Computed values

formula & space group & system & functional & remark & result & observed \\
\hline
CaPd$_{2}$Zn$_{2}$ & No. 139 & - & DFT-r2SCAN & - & density 6.83 g/cm³; energy above competing phases 76 meV/atom; cohesive energy 3.21 eV/atom; states at Fermi level 0.32 per eV per atom & - \\
CsFe$_{2}$F$_{6}$ & No. 74 & - & r2SCAN+rVV10 & - & density 4.21 g/cm³; energy above competing phases -28 meV/atom; cohesive energy 4.53 eV/atom; states at Fermi level 0.51 per eV per atom & - \\
cubic cadmium fluoride & - & at 9 GPa & DFT-PBEsol & - & lattice constant a 5.273 Å; density 6.813 g/cm³; mean distance to the nearest neighbour 2.283 Å; shortest distance from Cd to its first shell of neighbours 2.283 Å; longest distance from Cd to its first shell of neighbours 2.283 Å; change in volume -6.673 % & CdF2 (Fm-3m) at ambient pressure: density 6.33 g/cm³ (298 K); CdF2 (fluorite, Fm-3m) at ambient pressure: a = 5.411 Å \\
demicheleite-(Cl) (bismuth sulfochloride) & No. 62 & - & DFT-r2SCAN & - & electronic permittivity by r2SCAN 6.56 & - \\
RbKF$_{2}$ & No. 123 & - & DFT-PBE & - & mean electron effective mass 0.52 m_e & - \\
LiPdSb & No. 216 & - & PBEsol with the coupling to phonons & - & Sommerfeld coefficient γ 5.02 mJ/(mol K²) & - \\
Zn$_{2}$SO & No. 115 & - & DFT (LDA) & doubtful: the cell and its end members may not have kept one structure & energy of mixing from ZnS and ZnO in the F-43m structure 100.7 meV/atom & - \\
CaHf$_{4}$C$_{3}$Bi$_{2}$ & No. 164 & - & r2SCAN+rVV10 & the magnetic order is undecided & net magnetic moment 0.1 μB/atom & - \\
MgCdTe2 & P-4m2 & - & DFT-PBEsol & - & longitudinal speed of sound in a polycrystal 3.393 km/s; transverse speed of sound in a polycrystal 1.615 km/s; elastic Debye temperature 167.3 K & - \\
Pd (palladium) & No. 225 & - & DFT-PBE & - & elastic constant C44 65.78 GPa; Poisson's ratio (Hill average) 0.391; longitudinal speed of sound in a polycrystal 4.374 km/s; transverse speed of sound in a polycrystal 1.849 km/s; elastic Debye temperature 251.1 K & C44 70.77 GPa (single crystal, 220 K), Poisson's ratio 0.39 (296 K, annealed), longitudinal speed of sound 4.599 km/s (298 K, quasi-isotropic), transverse speed of sound 2.005 km/s (cubic, 0 K), Debye temperature 283 K (calorimetric, low-temperature specific heat) \\
TiMoSe4 & Pmma & sheet, 2 layers & PBE+D3(BJ) & - & cleavage energy 0.6 J/m2 & - \\
Lu$_{2}$CrF$_{8}$ & No. 65 & - & r2SCAN+U & - & largest atomic moment 2.98 μB; magnetisation 0.00 T; lead of parallel spins over the best other order -10 meV per magnetic atom & - \\
BeZnSn$_{2}$As$_{4}$ & No. 82 & - & PET-OMAD, harmonic (on a structure that the potential relaxed and DFT didn't) & - & lowest optical phonon at Γ (negative if imaginary) by a learned potential 66 cm⁻¹; highest phonon at Γ without the LO shift by a learned potential 509 cm⁻¹; lowest phonon among the waves that double the cell (negative if imaginary) by a learned potential 46 cm⁻¹; most imaginary phonon (negative, or 0 if there is none) by a learned potential 0 cm⁻¹; top of the phonon spectrum by a learned potential 514 cm⁻¹; mean phonon frequency by a learned potential 192 cm⁻¹ & - \\
wurtzite indium nitride & No. 186 & -1.2% biaxial strain in the (0001) plane & DFT-PBEsol & - & bulk modulus 145 GPa & unstrained InN (wurtzite, P63mc): bulk modulus 140 GPa (X-ray) \\
Tl$_{2}$HgGeTe$_{4}$ & No. 121 & - & r2SCAN+rVV10, from the elastic constants & - & longitudinal sound speed of a polycrystal 2.39 km/s; shear sound speed of a polycrystal 1.28 km/s; Debye temperature from the elastic constants 134 K & - \\
orthorhombic perovskite calcium zirconium sulfide & - & - & DFT-r2SCAN & - & density 3.39 g/cm³; energy above competing phases 29 meV/atom; cohesive energy 5.36 eV/atom & - \\
UMn$_{2}$C & No. 129 & - & r2SCAN+rVV10 & - & volume 15 Å³/atom & - \\
TiNb$_{2}$Ru$_{3}$ & No. 123 & - & DFT-r2SCAN & - & resistivity times mean free path, ρλ (along c) 6.986 10⁻¹⁶ Ω m² & - \\
MgRu$_{4}$Sn$_{3}$ & No. 229 & - & DFT-r2SCAN & - & net magnetic moment 0.0 μB/atom & - \\
CaPbHgF$_{6}$ & No. 156 & - & DFT-r2SCAN & - & net magnetic moment 0.0 μB/atom & - \\
Sr$_{2}$IrTaO$_{6}$ & No. 14 & - & DFT-r2SCAN & - & static dielectric constant 19 & - \\
Cr³⁺:Rb$_{2}$NaAlF$_{6}$ & - & - & our DFT code and PySCF (periodic CASCI) & - & ²E level 1.953 eV; Stokes shift of ⁴T2 0.396 eV; emission energy 1.462 eV & - \\
tetragonal rutile tin dioxide & - & +3% biaxial strain in the (001) plane, other dimensions held & AM05 & - & hole mass (harmonic mean over directions) 1.498 m_e; energy relative to the unstrained cell 23.28 meV/atom; mean in-plane stress, positive in tension 9.361 GPa & - \\
Ti$_{2}$PtAl & No. 59 & - & DFT-r2SCAN & - & density 8.37 g/cm³; energy above competing phases 30 meV/atom; cohesive energy 5.43 eV/atom & - \\